Calculated properties

PdCoB [Ima2]; PBEsol (remark: another spin order may be lower); total spin moment 0.72 μB/formula unit
Hf3Cu4O8 [R-3m]; PBE; total magnetic moment 0.00 μB/formula unit